First-principles data

orthorhombic CoFe$_{7}$ in Immm, #71 / r2SCAN / formation energy relative to the convex hull: 3 meV per atom / cohesive energy (E$_{coh}$): 4.74 eV atom⁻¹ / total density of states (TDOS) at E$_{F}$: 0.58 per eV per atom / Sommerfeld constant without mass enhancement: 10.96 mJ/(mol K²) / mass per unit volume: 8.05 g/cc
Ca2MnIrO6 in P21/c / r²SCAN+U / formation energy relative to the convex hull: 29 meV per atom / total density of states (TDOS) at E$_{F}$: 0.07 per eV per atom / Sommerfeld constant without mass enhancement: 1.6 mJ/(mol K²) / mass per unit volume: 6.21 g/cc / ΔE$_{f}$ with SOC: -2.258 eV atom⁻¹
V3W2Cr in Cmmm / r2SCAN / formation energy relative to the convex hull: 41 meV per atom / cohesive energy (E$_{coh}$): 5.59 eV atom⁻¹ / total density of states (TDOS) at E$_{F}$: 0.78 per eV per atom / Sommerfeld constant without mass enhancement: 11.10 mJ/(mol K²) / mass per unit volume: 11.35 g/cc / ΔE$_{f}$ with SOC: -0.010 eV atom⁻¹
cubic ZnRhYLa in F$\bar{4}$3m, #216 / r2SCAN / formation energy relative to the convex hull: 99 meV per atom / cohesive energy (E$_{coh}$): 4.26 eV atom⁻¹ / total density of states (TDOS) at E$_{F}$: 0.57 per eV per atom / Sommerfeld constant without mass enhancement: 5.40 mJ/(mol K²) / mass per unit volume: 7.19 g/cc
hexagonal CoMgLa in P$\bar{6}$2m, #189 / r2SCAN / formation energy relative to the convex hull: 164 meV per atom / cohesive energy (E$_{coh}$): 3.39 eV atom⁻¹ / total density of states (TDOS) at E$_{F}$: 0.76 per eV per atom / Sommerfeld constant without mass enhancement: 5.34 mJ/(mol K²) / mass per unit volume: 5.27 g/cc
tetragonal AlNi$_{3}$Ca$_{2}$As$_{4}$ in P$\bar{4}$m2, #115 / r2SCAN / formation energy relative to the convex hull: 101 meV per atom / cohesive energy (E$_{coh}$): 4.01 eV atom⁻¹ / total density of states (TDOS) at E$_{F}$: 0.46 per eV per atom / Sommerfeld constant without mass enhancement: 10.8 mJ/(mol K²) / mass per unit volume: 5.74 g/cc
trigonal Co$_{4}$Fe$_{3}$Ge$_{2}$ in P$\bar{3}$m1, #164 / r2SCAN / formation energy relative to the convex hull: 33 meV per atom / cohesive energy (E$_{coh}$): 4.68 eV atom⁻¹ / total density of states (TDOS) at E$_{F}$: 0.53 per eV per atom / Sommerfeld constant without mass enhancement: 11.16 mJ/(mol K²) / mass per unit volume: 8.72 g/cc
orthorhombic Ir$_{6}$W$_{5}$V in Immm, #71 / r2SCAN / formation energy relative to the convex hull: 14 meV per atom / cohesive energy (E$_{coh}$): 7.61 eV atom⁻¹ / total density of states (TDOS) at E$_{F}$: 0.51 per eV per atom / Sommerfeld constant without mass enhancement: 14.4 mJ/(mol K²) / mass per unit volume: 20 g/cc / ΔE$_{f}$ with SOC: -0.330 eV atom⁻¹
monoclinic Ga$_{4}$Sc$_{3}$La$_{2}$ in P2$_{1}$/c, #14 / r2SCAN / formation energy relative to the convex hull: 0.0 meV per atom / cohesive energy (E$_{coh}$): 4.14 eV atom⁻¹ / total density of states (TDOS) at E$_{F}$: 0.60 per eV per atom / Sommerfeld constant without mass enhancement: 12.69 mJ/(mol K²) / mass per unit volume: 5.37 g/cc
TiPdCu4 in F-43m / r2SCAN / formation energy relative to the convex hull: 16 meV per atom / cohesive energy (E$_{coh}$): 4.27 eV atom⁻¹ / total density of states (TDOS) at E$_{F}$: 0.33 per eV per atom / Sommerfeld constant without mass enhancement: 4.62 mJ/(mol K²) / mass per unit volume: 8.89 g/cc
hexagonal Al$_{2}$In$_{3}$Hf$_{3}$ in P$\bar{6}$2m, #189 / r2SCAN / formation energy relative to the convex hull: 90 meV per atom / cohesive energy (E$_{coh}$): 4.45 eV atom⁻¹ / total density of states (TDOS) at E$_{F}$: 0.45 per eV per atom / Sommerfeld constant without mass enhancement: 8.56 mJ/(mol K²) / mass per unit volume: 9.47 g/cc / ΔE$_{f}$ with SOC: -0.276 eV atom⁻¹
monoclinic HfNi$_{2}$Se$_{3}$ in P2$_{1}$/m, #11 / r²SCAN+rVV10 / formation energy relative to the convex hull: 112 meV per atom / cohesive energy (E$_{coh}$): 4.89 eV atom⁻¹ / total density of states (TDOS) at E$_{F}$: 0.52 per eV per atom / Sommerfeld constant without mass enhancement: 7.32 mJ/(mol K²) / mass per unit volume: 7.26 g/cc / ΔE$_{f}$ with SOC: -0.782 eV atom⁻¹
monoclinic NiYTe$_{2}$ in P2/m, #10 / r²SCAN+rVV10 / formation energy relative to the convex hull: 133 meV per atom / cohesive energy (E$_{coh}$): 4.54 eV atom⁻¹ / total density of states (TDOS) at E$_{F}$: 0.42 per eV per atom / Sommerfeld constant without mass enhancement: 3.96 mJ/(mol K²) / mass per unit volume: 6.47 g/cc / ΔE$_{f}$ with SOC: -0.966 eV atom⁻¹
Ca13In14 in C2/m / r2SCAN / formation energy relative to the convex hull: 38 meV per atom / cohesive energy (E$_{coh}$): 2.80 eV atom⁻¹ / total density of states (TDOS) at E$_{F}$: 0.46 per eV per atom / Sommerfeld constant without mass enhancement: 29.2 mJ/(mol K²) / mass per unit volume: 4.50 g/cc
orthorhombic In$_{3}$Sr in Pmmn, #59 / r2SCAN / formation energy relative to the convex hull: 52 meV per atom / cohesive energy (E$_{coh}$): 2.68 eV atom⁻¹ / total density of states (TDOS) at E$_{F}$: 0.37 per eV per atom / Sommerfeld constant without mass enhancement: 3.48 mJ/(mol K²) / mass per unit volume: 6.13 g/cc
monoclinic Al$_{3}$GaZn in P2$_{1}$/m, #11 / r2SCAN / formation energy relative to the convex hull: 94 meV per atom / cohesive energy (E$_{coh}$): 2.92 eV atom⁻¹ / total density of states (TDOS) at E$_{F}$: 0.37 per eV per atom / Sommerfeld constant without mass enhancement: 4.35 mJ/(mol K²) / mass per unit volume: 4.38 g/cc